Simulation summary

Within HSE06 with spin–orbit coupling, Th2Re2Si2C (space group C2/m) is found to have a undoped Seebeck coefficient with scattering by density of states (300 K) of 14 μV/K, a undoped Seebeck coefficient with scattering by density of states (600 K) of 2 μV/K and a undoped Seebeck coefficient with scattering by density of states (900 K) of -2 μV/K.
Within r2SCAN with spin–orbit coupling, Si2Se (space group Cmcm) (remark: The undoped crystal's own electrons and holes change the coefficient by 10 μV/K or more up to 10¹⁹ per cm³ at 300 K, up to 10²⁰ at 600 K and up to 10²⁰ at 900 K, and the second set's often at heavier doping and lower temperature too. Those values, of which some even have their sign reversed, hang on the gap, and on giving electrons and holes the same relaxation time. r2SCAN usually makes a gap too narrow. HSE06 gives these bands a gap of 0.50 eV) is found to have a undoped Seebeck coefficient with scattering by density of states (300 K) of 36 μV/K, a undoped Seebeck coefficient with scattering by density of states (600 K) of -13 μV/K and a undoped Seebeck coefficient with scattering by density of states (900 K) of -33 μV/K.
Within r2SCAN with spin–orbit coupling, SrCa3Sn2 (space group Pmc21) (remark: The undoped crystal's own electrons and holes change the coefficient by 10 μV/K or more up to 10¹⁸ per cm³ at 600 K and up to 10¹⁹ at 900 K, and the second set's often at heavier doping and lower temperature too. Those values, of which some even have their sign reversed, hang on the gap, and on giving electrons and holes the same relaxation time. r2SCAN usually makes a gap too narrow. HSE06 gives these bands a gap of 0.57 eV) is found to have a undoped Seebeck coefficient with scattering by density of states (300 K) of -592 μV/K, a undoped Seebeck coefficient with scattering by density of states (600 K) of -277 μV/K and a undoped Seebeck coefficient with scattering by density of states (900 K) of -167 μV/K.
BaAuAs (space group P63/mmc) was studied in r2SCAN with spin–orbit coupling (remark: The undoped crystal's own electrons and holes change the coefficient by 10 μV/K or more up to 10²⁰ per cm³ at 300 K, up to 10²⁰ at 600 K and up to 10²⁰ at 900 K, and the second set's often at heavier doping and lower temperature too. Those values, of which some even have their sign reversed, hang on the overlap, and on giving electrons and holes the same relaxation time. r2SCAN can close a real gap), where its undoped Seebeck coefficient with scattering by density of states (600 K) equals -1 μV/K and its undoped Seebeck coefficient with scattering by density of states (900 K) equals 2 μV/K.